Computed values

Ta3Ru2CuSn3 [#9] by r2SCAN => unit cell volume (36 atoms) 693.7 Å³, volume per atom 19.27 Å³
nickel stannate [#148] by MACE-MPA-0 (machine-learned potential) => unit cell volume (hexagonal axes) 344.6 Å³, number of atoms in the cell 30, volume per atom 11.49 Å³
Hg2Zn3S3Te2 [#160] by PET-MAD-S 1.6 (machine-learned potential) => unit cell volume (hexagonal axes) 765.1 Å³, number of atoms in the cell 30, volume per atom 25.50 Å³
Hf4Ni3Rh [#25] by r2SCAN => unit-cell volume 131.8 Å³, number of formula units Z 1
trivanadium silicide [#123] by PBEsol => unit cell volume (4 atoms) 51.08 Å³
Li3Ba4Ge3As2 [#25] by PBEsol => unit cell volume (Z = 1) 319.3 Å³
GaAl5Sb6 [#156] by PBE => unit cell volume 362.5 Å³, number of atoms in the cell 12
MgGa2S2Se2 [#5] by SevenNet-l3i5 (machine-learned potential) => unit cell volume (14 atoms) 344.2 Å³, volume per atom 24.59 Å³
TaSSe [#186] by PBE+D3(BJ) => unit cell volume 121.1 Å³, number of formula units Z 2
TiMo2 [P63/mmc] by PBEsol => cell volume V 197.2 Å³, number of atoms in the cell 12, volume per atom 16.44 Å³
Ru2IrAg [#47] by LDA => unit-cell volume 56.05 Å³, number of formula units Z 1, volume per atom 14.01 Å³
Nb5In2Sn [I4/mmm] by r2SCAN => conventional cell volume 305.2 Å³, number of formula units Z 2